Computed values

Q: What does r²SCAN+U give for rutile VO2 (P42/mnm)?
A: The mean V on-site force constant is 307 N/m and the mean O on-site force constant is 205 N/m.

Q: What does r²SCAN+rVV10 give for Cs2TbHoS4 (P-3m1)?
A: The ΔHf is -2.18 eV/atom.

Q: What does r2SCAN meta-GGA give for Au2K6IBr3 (C2)?
A: The CBM effective mass is 0.92 m0.

Task: estimate the r²SCAN+rVV10+SOC result for Ni4Ru5Nb3 (Pmmm) ((100)-plane biaxial strain: -3%).
Answer: DOS near EF (about ±0.4 eV) 0.763 states/eV per atom, strain energy 31.98 meV per atom and ⟨σ∥⟩ (tension positive) -13.47 GPa